Mg₂ZrSiO₆ (R3) by r2SCAN (remark: doubtful: it includes the strain energy of another functional's geometry) -> formation energy -3.17 eV per atom
Y₂Ti₃O₉ (P2₁/m) by r2SCAN -> formation energy -3.56 eV per atom
elpasolite cesium silver bismuth chloride by r²SCAN+rVV10 -> formation energy -1.65 eV per atom
BaPt2Ge2 (I4/mmm) by r2SCAN -> formation energy -0.77 eV per atom
NbRuPtIr (P4mm) by r2SCAN -> formation energy -0.23 eV per atom
RbBiHf2O6 (Pmc21) by r2SCAN -> formation energy -2.87 eV per atom
ZnPdCl₄ (C2/c) by r2SCAN -> formation energy -1.00 eV per atom
Li5InS4 (I222) by r2SCAN -> formation energy -1.31 eV per atom
MgPd₆BBi (P4/nmm) by r2SCAN -> formation energy -0.41 eV per atom
Zr₂NbCN₂ (P3̄m1) by PBEsol -> formation energy -1.37 eV per atom
YPtGe (Pnma) by r2SCAN -> formation energy -1.23 eV per atom
GaIn₂As₂Sb (I4̄m2) by PBEsol -> formation energy -0.14 eV per atom
Pb3HfZr2O9 (Cmmm) by PBEsol -> formation energy -2.56 eV per atom
calcium telluride (Cmcm) by PBE -> formation energy -1.50 eV per atom [experiment: CaTe (NaCl type, Fm-3m): formation enthalpy -65 kcal/mol (298 K)]
RbCl₂ (I4/mmm) by r2SCAN -> formation energy -1.54 eV per atom
NaAcTl2 (Fm-3m) by r²SCAN+rVV10 -> formation energy -0.37 eV per atom